Calculated properties

| formula | symmetry | functional | remark | net magnetic moment [μB per formula unit] |
|---|---|---|---|---|
| tetragonal V$_2$H | No. 122 | r2SCAN | - | 0.00 |
| trigonal BiPd$_2$Te$_3$ | No. 156 | r2SCAN+rVV10 | - | 0.00 |
| Zn2GeO4 | R-3 | HSE06 | - | 0.00 |
| BaRhGe3 | I4mm | r2SCAN | - | 0.00 |
| CsICl2 | R-3m | r2SCAN+rVV10 | - | 0.00 |
| Th2P2Te | Pnma | r2SCAN | - | 0.00 |
| monoclinic BaTe$_2$ | No. 15 | r2SCAN | - | 0.00 |
| cubic CoPdSi | No. 216 | PBEsol | - | 0.00 |
| LiY2AgS4 | C2/m | r2SCAN | - | 0.00 |
| CdMnS2 | R3m | r2SCAN | not the ground state | 5.0 |
| tetragonal SmBi$_2$O$_4$Cl | No. 123 | PBE | 4f moments left out | 0.00 |
| cubic W$_7$Mo | No. 229 | r2SCAN | - | 0.00 |